Simulation summary

| Crystal | Symmetry | Case | Functional | Remark | Maximum phonon energy [meV] |
|---|---|---|---|---|---|
| CaAu | Cmcm | - | PBEsol+SOC | - | 24 |
| thortveitite (scandium disilicate) | C2/m, No. 12 | hole transport | PBEsol on HSE06 bands | At their thermal speed the carriers would travel less than 0.5 nm between collisions, so transport in bands, which the calculation assumes, doesn't hold | 152 |
| Al3InAs4 | P-43m, No. 215 | hole transport | PBEsol on HSE06 bands+SOC | - | 47 |
| titanium ditelluride | R-3m, No. 166 | - | DFT (r2SCAN) | - | 34 |